Calculated properties

When Au$_5$Zn$_4$Sn (space group P4/mmm) is calculated with r²SCAN, the unit-cell volume is 168.5 Å³ and the number of atoms in the cell is 10. When ErVB$_3$ (space group P2$_1$/m) is calculated with PBE, the unit-cell volume (10 atoms) is 108.4 Å³ and the volume per atom is 10.84 Å³. We ran PBEsol on VTaNbC$_3$ (space group P3m1) and found that its unit-cell volume is 61.76 Å³ and its number of atoms in the cell is 6. We ran PBE on Hf$_2$ZrMoN$_4$ (space group P4mm) and found that its unit-cell volume (8 atoms) is 91.72 Å³. When CaMg2SbAs (space group P3m1) is calculated with r²SCAN, the unit-cell volume is 129.2 Å³ and the number of atoms in the cell is 5. When berndtite (SnS$_2$) (space group P$\bar{3}$m1) is calculated with r²SCAN, the unit-cell volume (3 atoms) is 73.17 Å³. When NiSb2O4 (space group P42/mbc) is calculated with r²SCAN, the unit-cell volume (28 atoms) is 420.3 Å³. We ran HSE06+D3(BJ) on ZrSn$_2$S$_5$Se (space group P3m1) and found that its unit-cell volume (Z = 1) is 198.7 Å³. We ran PBEsol on WP$_2$ (space group C2/m) and found that its unit-cell volume is 173.0 Å³, its number of formula units Z is 4 and its volume per atom is 14.42 Å³. When CaNiRhAs$_2$ (space group I$\bar{4}$m2) is calculated with r²SCAN, the unit-cell volume is 173.7 Å³ and the number of formula units Z is 2. We ran r²SCAN on RbK3H4 (space group Pm-3m) and found that its unit-cell volume is 190.9 Å³ and its number of atoms in the cell is 8. We ran r²SCAN+rVV10 on CoRhBi (space group P6$_3$/mmc) and found that its unit-cell volume is 94.20 Å³ and its number of formula units Z is 2. We ran PET-OMat-S (machine-learned potential) on In$_5$NP$_3$As (space group Imm2) and found that its unit-cell volume is 491.3 Å³, its number of formula units Z is 2 and its volume per atom is 24.57 Å³. When Cu$_2$Al$_2$O$_5$ (space group P2/c) is calculated with r²SCAN, the unit-cell volume is 681.1 Å³, the number of formula units Z is 8 and the volume per atom is 9.460 Å³. When CuPt-ordered Ga$_{0.5}$Al$_{0.5}$As (space group R3m) is calculated with r²SCAN+rVV10, the unit-cell volume (hexagonal axes) is 271.3 Å³ and the number of atoms in the cell is 12. When SrSbAs2 (space group C2/m) is calculated with r²SCAN+D3(BJ), the unit-cell volume is 446.6 Å³ and the number of formula units Z is 4.